{"formula": "cesium potassium silver bromide (CsKAgBr3)", "sg": "P2_1/m, #11", "xc": "r²SCAN+rVV10", "unit-cell volume (12 atoms) [Å³]": 440.8}
{"formula": "IrV2O7", "sg": "C2/c", "xc": "r²SCAN+rVV10", "unit-cell volume (40 atoms) [Å³]": 406.4}
{"formula": "zirconium niobium ruthenium nitride (Zr2NbRuN4)", "sg": "Pmm2, #25", "xc": "DFT-PBEsol", "unit-cell volume (8 atoms) [Å³]": 90.73, "volume per atom [Å³]": 11.34}
{"formula": "In3Ga2PAs4", "sg": "Imm2, #44", "xc": "PET-MAD-S 1.6+D3(BJ) (machine-learned potential)", "unit-cell volume [Å³]": 503.3, "number of formula units Z": 2}
{"formula": "Al4AsN3", "sg": "Cm, #8", "xc": "optB88-vdW", "unit-cell volume [Å³]": 216.2, "number of atoms in the cell": 16}
{"formula": "barium gold copper germanide (BaAuCuGe2)", "sg": "I-4m2, #119", "xc": "PET-OMat-S (machine-learned potential)", "unit-cell volume [Å³]": 221.3, "number of atoms in the cell": 10, "volume per atom [Å³]": 22.13}
{"formula": "Mg2InAl3O8", "sg": "R-3m", "xc": "DFT-PBEsol", "unit-cell volume (hexagonal axes, 42 atoms) [Å³]": 434.2}
{"formula": "zinc telluride (ZnTe)", "xc": "DFT-r2SCAN", "unit-cell volume [Å³]": 228.7, "number of atoms in the cell": 8, "volume per atom [Å³]": 28.59}